Calculated properties

- SrLaAlVO6 (space group I-4): HSE06 maximum local magnetic moment 0.76 μB, μ0M 0.00 T, E(lowest non-FM order) − E(FM) -5 meV per magnetic atom
- TaV2Be16C10 (space group P4/mmm): r²SCAN maximum local magnetic moment 1.25 μB, μ0M 0.00 T, abs((N_↑ − N_↓)/(N_↑ + N_↓)) at EF 0.00 %, E(lowest non-FM order) − E(FM) -156.4 meV per magnetic atom
- Gd2WO6 (space group P2_12_12_1, orthorhombic): r2SCAN+U (remark: the magnetic order is undecided) maximum local magnetic moment 6.87 μB, μ0M 0.00 T, E(lowest non-FM order) − E(FM) -1 meV per magnetic atom
- YNi2F7 (space group I4_122, tetragonal): r2SCAN+U maximum local magnetic moment 1.73 μB, μ0M 0.00 T, E(lowest non-FM order) − E(FM) -2 meV per magnetic atom